Computed values

Sr3ErRhO6 [R-3c]; DFT (r2SCAN) (remark: 4f levels left out); energy above hull 0.0 meV/atom; density 6.74 g/cm³
Sr2GaSbTe5 [Cmc21]; r2SCAN+rVV10; energy above hull 15 meV/atom; cohesive energy 3.51 eV/atom; density 5.64 g/cm³; formation energy with spin-orbit coupling -1.033 eV/atom